{"compound": "monoclinic Cs2Bi2USe6", "space_group": "C2/m", "method": "r²SCAN+rVV10", "distance between the nearest uranium and selenium atoms [Å]": 2.85, "distance between the nearest bismuth and selenium atoms [Å]": 2.94, "distance between the nearest cesium and selenium atoms [Å]": 3.59}
{"compound": "orthorhombic Zn(H2PO2)2", "space_group": "Pmma", "method": "r²SCAN+rVV10", "distance between the nearest hydrogen and phosphorus atoms [Å]": 1.41, "distance between the nearest phosphorus and oxygen atoms [Å]": 1.51, "distance between the nearest zinc and oxygen atoms [Å]": 2.00}
{"compound": "cubic LiCa2CuH6", "space_group": "Fm-3m", "method": "r2SCAN meta-GGA", "distance between the nearest copper and hydrogen atoms [Å]": 1.77, "distance between the nearest lithium and hydrogen atoms [Å]": 1.84, "distance between the nearest calcium and hydrogen atoms [Å]": 2.55}
{"compound": "Sr6Ag3Zn", "space_group": "P21/m", "method": "r2SCAN meta-GGA", "Ag–Ag nearest-neighbor distance [Å]": 2.85, "distance between the nearest silver and zinc atoms [Å]": 2.86, "distance between the nearest strontium and silver atoms [Å]": 3.19}
{"compound": "orthorhombic Se", "space_group": "C2221", "method": "r²SCAN+rVV10", "Se–Se nearest-neighbor distance [Å]": 2.27}
{"compound": "orthorhombic C4H6N2O3", "space_group": "P212121", "method": "r²SCAN+rVV10", "distance between the nearest hydrogen and oxygen atoms [Å]": 1.04, "distance between the nearest carbon and hydrogen atoms [Å]": 1.08, "distance between the nearest carbon and oxygen atoms [Å]": 1.22, "distance between the nearest oxygen and nitrogen atoms [Å]": 1.26, "N–N nearest-neighbor distance [Å]": 1.27}
{"compound": "trigonal Sr2Mg12Sn7", "space_group": "P-3", "method": "r2SCAN meta-GGA", "distance between the nearest magnesium and tin atoms [Å]": 2.85, "distance between the nearest strontium and tin atoms [Å]": 3.56}
{"compound": "rhombohedral BaAu9Sb2", "space_group": "R-3m", "method": "r2SCAN meta-GGA", "distance between the nearest gold and antimony atoms [Å]": 2.69, "Au–Au nearest-neighbor distance [Å]": 2.77, "distance between the nearest barium and gold atoms [Å]": 3.49}
{"compound": "monoclinic Y3Au4In7", "space_group": "C2/m", "method": "r2SCAN meta-GGA", "distance between the nearest gold and indium atoms [Å]": 2.67, "distance between the nearest yttrium and gold atoms [Å]": 3.19}
{"compound": "triclinic C10H12N2OS2", "space_group": "P-1", "method": "r²SCAN+rVV10", "distance between the nearest hydrogen and nitrogen atoms [Å]": 1.03, "distance between the nearest carbon and hydrogen atoms [Å]": 1.08, "distance between the nearest carbon and nitrogen atoms [Å]": 1.29, "distance between the nearest carbon and oxygen atoms [Å]": 1.35, "C–C nearest-neighbor distance [Å]": 1.38, "distance between the nearest carbon and sulfur atoms [Å]": 1.67}
{"compound": "Y6Mg23Au", "space_group": "Fm-3m", "method": "r2SCAN meta-GGA", "distance between the nearest yttrium and gold atoms [Å]": 2.88, "Mg–Mg nearest-neighbor distance [Å]": 2.93}
{"compound": "tetragonal InBr", "space_group": "I41/amd", "method": "r²SCAN+rVV10", "distance between the nearest indium and bromine atoms [Å]": 2.98}
{"compound": "tetragonal Ag2MgSiS4", "space_group": "I-4", "method": "r2SCAN meta-GGA", "distance between the nearest silicon and sulfur atoms [Å]": 2.14, "distance between the nearest magnesium and sulfur atoms [Å]": 2.44, "distance between the nearest silver and sulfur atoms [Å]": 2.54}
{"compound": "rhombohedral Pb2TmPaS6", "space_group": "R3", "method": "r²SCAN+rVV10", "distance between the nearest protactinium and sulfur atoms [Å]": 2.62, "distance between the nearest thulium and sulfur atoms [Å]": 2.65, "distance between the nearest lead and sulfur atoms [Å]": 2.95}
{"compound": "La4CoGe", "space_group": "C2/c", "method": "r2SCAN meta-GGA", "distance between the nearest lanthanum and cobalt atoms [Å]": 2.62, "distance between the nearest lanthanum and germanium atoms [Å]": 3.13}
{"compound": "trigonal Y6Al3S14", "space_group": "P3", "method": "r2SCAN meta-GGA", "distance between the nearest aluminum and sulfur atoms [Å]": 2.22, "distance between the nearest yttrium and sulfur atoms [Å]": 2.72}
{"compound": "tetragonal NbPt6Ga", "space_group": "P4/mmm", "method": "r2SCAN meta-GGA", "distance between the nearest niobium and platinum atoms [Å]": 2.77, "Pt–Pt nearest-neighbor distance [Å]": 2.77, "distance between the nearest platinum and gallium atoms [Å]": 2.79}
{"compound": "rhombohedral Co3Ni2", "space_group": "R-3m", "method": "r2SCAN meta-GGA", "Co–Co nearest-neighbor distance [Å]": 2.45, "Ni–Ni nearest-neighbor distance [Å]": 2.46}
{"compound": "tetragonal LuNi4As2", "space_group": "P42/mnm", "method": "r2SCAN meta-GGA", "distance between the nearest nickel and arsenic atoms [Å]": 2.36, "distance between the nearest lutetium and arsenic atoms [Å]": 2.85}
{"compound": "tetragonal Dy3Al2", "space_group": "P42/mnm", "method": "r2SCAN meta-GGA", "Al–Al nearest-neighbor distance [Å]": 2.75, "distance between the nearest dysprosium and aluminum atoms [Å]": 3.06}
{"compound": "SrFeTeO6", "space_group": "P-31c", "method": "r²SCAN+U", "distance between the nearest tellurium and oxygen atoms [Å]": 1.93, "distance between the nearest iron and oxygen atoms [Å]": 1.95, "distance between the nearest strontium and oxygen atoms [Å]": 2.54}
{"compound": "TlPu2F7", "space_group": "Cmmm", "method": "r2SCAN meta-GGA", "distance between the nearest plutonium and fluorine atoms [Å]": 2.28, "distance between the nearest thallium and fluorine atoms [Å]": 3.16}
{"compound": "triclinic Ba2Cr5S10", "space_group": "P-1", "method": "r2SCAN meta-GGA", "distance between the nearest chromium and sulfur atoms [Å]": 2.28, "distance between the nearest barium and sulfur atoms [Å]": 3.13}
{"compound": "monoclinic NaFeVS3", "space_group": "P21/m", "method": "r2SCAN meta-GGA", "distance between the nearest iron and sulfur atoms [Å]": 2.20, "distance between the nearest vanadium and sulfur atoms [Å]": 2.46, "distance between the nearest sodium and sulfur atoms [Å]": 2.77}
{"compound": "tetragonal ordered W0.5Mo0.5Cr7", "space_group": "P4/mmm", "method": "r2SCAN meta-GGA", "Cr–Cr nearest-neighbor distance [Å]": 2.58, "distance between the nearest molybdenum and chromium atoms [Å]": 2.58, "distance between the nearest tungsten and chromium atoms [Å]": 2.59}
{"compound": "orthorhombic Ca3GaN3", "space_group": "Cmce", "method": "r2SCAN meta-GGA", "distance between the nearest gallium and nitrogen atoms [Å]": 1.97, "distance between the nearest calcium and nitrogen atoms [Å]": 2.43}
{"compound": "tetragonal Mn3Rh", "space_group": "I4/mmm", "method": "r2SCAN meta-GGA", "Mn–Mn nearest-neighbor distance [Å]": 2.68, "distance between the nearest manganese and rhodium atoms [Å]": 2.70}
{"compound": "orthorhombic Mg6NiAg5", "space_group": "Immm", "method": "r2SCAN meta-GGA", "distance between the nearest magnesium and nickel atoms [Å]": 2.71, "distance between the nearest magnesium and silver atoms [Å]": 2.78}
{"compound": "Ca5Ge2N6", "space_group": "C2/c", "method": "r2SCAN meta-GGA", "distance between the nearest germanium and nitrogen atoms [Å]": 1.82, "distance between the nearest calcium and nitrogen atoms [Å]": 2.30}
{"compound": "monoclinic PtCuZn3", "space_group": "C2/c", "method": "r2SCAN meta-GGA", "distance between the nearest copper and zinc atoms [Å]": 2.63, "distance between the nearest platinum and zinc atoms [Å]": 2.65}
{"compound": "Sr2MgAg4Zn3", "space_group": "P-4m2", "method": "r2SCAN meta-GGA", "distance between the nearest silver and zinc atoms [Å]": 2.63, "distance between the nearest magnesium and silver atoms [Å]": 2.75, "distance between the nearest strontium and zinc atoms [Å]": 3.39}
{"compound": "orthorhombic HgBeTe2", "space_group": "Pna21", "method": "r²SCAN+rVV10", "distance between the nearest beryllium and tellurium atoms [Å]": 2.43, "distance between the nearest mercury and tellurium atoms [Å]": 2.81}